compound & space group & case & functional & remark & result & lab value \\
\hline
Ag7SeS3 & Cm & - & DFT-r2SCAN & - & mean Bader basin volume (Ag) 19.6 Å³; mean Bader basin volume (Se) 25.2 Å³; mean Bader basin volume (S) 21.6 Å³ & - \\
NiRuS4 & P21/c & - & DFT-r2SCAN & - & Curie Weiss temperature -273 K & - \\
NiSnTe & Pca21 & - & DFT-r2SCAN & - & interband ε2 (0.5 eV) 17; interband ε2 (0.75 eV) 31; interband ε2 (1 eV) 32; interband ε2 (1.25 eV) 36; interband ε2 (1.5 eV) 40; interband ε2 (2 eV) 33 & - \\
melilite-type Na2LiBe2F7 & - & - & r2SCAN, of the electrons alone, at long wavelengths & - & birefringence 0.003; refractive index 1.334 & - \\
Li2CaNpBr8 & P-1 & - & r2SCAN+rVV10 & - & electron effective mass 12.00 electron masses & - \\
CaYS2 & P4/mmm & - & DFT-r2SCAN & - & states at the Fermi level 0.28 per eV per atom & - \\
Ti2Mo5 & R-3m & - & DFT-r2SCAN & - & density of states within about 0.2 eV of the Fermi level 0.746 states/eV per atom & - \\
Ni4Rh3Cu & I4/mmm & - & DFT-r2SCAN & - & magnetisation 0.76 T; spin polarisation at Fermi level -60 % & - \\
magnesite (magnesium carbonate) & - & - & rVV10 & - & bulk modulus 112 GPa & bulk modulus 103 GPa (magnesite, powder, K0' = 4, high-pressure X-ray diffraction) \\
Ti3Ge & I4/mmm & - & DFT-HSE06 & - & lowest optical phonon at the zone centre (negative if imaginary) 176.2 cm⁻¹ & - \\
C12H26S2 & P-1 & - & r2SCAN+rVV10 & - & elastic constant (C11) 21.5 GPa; elastic constant (C12) 3.8 GPa; elastic constant (C13) 9.2 GPa; elastic constant (C22) 24.6 GPa; elastic constant (C23) 19.8 GPa; elastic constant (C33) 38.9 GPa & - \\
LiCuSb2S4 & Pm & - & DFT-r2SCAN & - & formation energy -0.47 eV per atom & - \\
MnV5O12 & P2/c & - & HSE06, on the structure from r2SCAN+U, of the electrons alone, at long wavelengths & - & birefringence 0.458; refractive index 2.790 & - \\
SrCu3 & R-3m & - & PET-OMat-S (machine-learned potential) & - & lowest optical phonon at the zone centre (negative if imaginary) 67.15 cm⁻¹ & - \\
Na4Y3NpSe8 & R-3m & - & r2SCAN+rVV10 & - & energy above hull 3 meV/atom; cohesive energy 4.68 eV/atom; density 4.99 g/cm³; formation energy with spin-orbit coupling -1.913 eV/atom & - \\
manganese monogermanide & P63/mmc & - & DFT-r2SCAN & - & magnetic moment 1.53 μB per atom & MnGe (B20, P213): saturation moment per atom 0.95 μB (in a saturating field, 5 K, approximate; field-induced technical saturation above about 13 T, helimagnet, magnetization curves) \\
Fe5Co & P-1 & - & DFT-r2SCAN & - & density 8.11 g/cm³ & - \\
FeCoGaAl & Pmmm & - & DFT-r2SCAN & - & Curie temperature 588 K; mean field temperature 749 K; Curie Weiss temperature -814 K; magnon bandwidth 580 meV & - \\
C2H8Cl3MnN & P21/c & - & r2SCAN+rVV10 & - & electrons per atom (filled shells, N 2p) 3.1; band centre from the valence band top (filled shells, N 2p) -7.85 eV; electrons per atom (filled shells, H 1s) 0.5; band centre from the valence band top (filled shells, H 1s) -5.64 eV; electrons per atom (filled shells, Mn 3d) 5.2; band centre from the valence band top (filled shells, Mn 3d) -2.03 eV & - \\
AlGeTe3 & P-31m & (0001) face & HSE06, as a correction to r2SCAN+rVV10 & - & surface ionisation energy by HSE06 5.51 eV; surface electron affinity by HSE06 at the most stable face 4.16 eV & - \\
Hf2ZrSiO8 & Pm & lattice parameters set to Hf2ZrTiO8 values & DFT-PBEsol & - & mean distance to the nearest neighbour 1.895 Å; mean distance from the Si site to its 5 nearest neighbours 1.815 Å & - \\
Mg2Au9Zn & P4/mmm & - & DFT-r2SCAN & - & wavelength (dip in reflectance) 480 nm; reflectance (dip in reflectance) 50 % & - \\
LaNi5H7 & P63mc & - & DFT-r2SCAN & - & largest spin moment within a sphere 0.36 μB; mean spin splitting in the top 1 eV of filled states 0.007 eV; mean spin splitting in the bottom 1 eV of empty states 0.007 eV; largest spin polarisation of a current 0.0 %; best other order less best altermagnet 0.8 meV per magnetic atom & - \\
Te3Se & C2/m & - & r2SCAN+rVV10 & - & formation energy 0.08 eV per atom & - \\
C10H8CdClN3S & P-1 & - & r2SCAN+rVV10 shifted to the HSE06 gap & - & refractive index at long wavelengths 1.89; electronic permittivity 3.57; refractive index at 589 nm 1.96; birefringence at long wavelengths 0.363; birefringence at 589 nm 0.427; Abbe number 17 & - \\
Nb4CuC2S & P-6m2 & - & DFT-r2SCAN & - & permittivity at 633 nm (ε1) -1.7; permittivity at 633 nm (ε2) 18 & - \\
In2IrO6 & P42/mnm & - & DFT-r2SCAN & - & magnetic moment 0.00 μB per atom & - \\
calcium metagermanate wollastonite & P-1 & - & GW (G0W0@r2SCAN) & - & calculated least direct gap 6.73 eV; quasiparticle weight at valence top 0.78; quasiparticle weight at conduction bottom 0.85; calculated band gap with spin-orbit coupling 6.58 eV; calculated least direct gap with spin-orbit coupling 6.73 eV & - \\
C2H18CdN2O12S2 & P-1 & - & HSE06+D3 & - & calculated band gap 6.72 eV & - \\
ordered Hf1.5Zr0.5BiP & P3m1 & - & DFT-PBEsol & - & volume 20.9 Å³ per atom & - \\
luzonite-type Ga0.75Al0.25As & - & vacant Ga site & r2SCAN with HSE06 band edges & further charges may be stable & emission width at 300 K (electron capture at charge -1) 0.26 eV & - \\
ScRuCu2 & P4/mmm & - & DFT-r2SCAN & - & mean Bader basin volume (Sc) 9.6 Å³; mean Bader basin volume (Ru) 18.7 Å³; mean Bader basin volume (Cu) 13.8 Å³ & - \\